CK₄O₃Te₂ (P3̄m1) by r2SCAN => volume of the unit cell 539.0 Å³, number of atoms in the cell 20, volume per atom 26.95 Å³
KO₂PbTl (C2/m) by r2SCAN+rVV10 => volume of the unit cell 409.0 Å³, number of atoms in the cell 20
Fe₄ScTi (F4̄3m) by MACE-MPA-0 (machine-learned potential) => volume of the unit cell 328.5 Å³, number of formula units Z 4
Mg₂Pd₃Sc (P4/mmm) by PET-OMat-S (machine-learned potential) => volume of the unit cell (6 atoms) 101.7 Å³
SrPtTe (Cmcm) by PBEsol => volume of the unit cell (Z = 4) 308.7 Å³
BBaLiO₇Si₂ (C2) by r2SCAN => volume of the unit cell (24 atoms) 273.8 Å³, volume per atom 11.41 Å³
Zr5Al (P-62m) by PET-OMAD-S (machine-learned potential) => volume of the unit cell 127.4 Å³, number of formula units Z 1, volume per atom 21.24 Å³
In2AlGaP2Sb2 (Pm) by rev-vdW-DF2 => volume of the unit cell (8 atoms) 220.4 Å³, volume per atom 27.54 Å³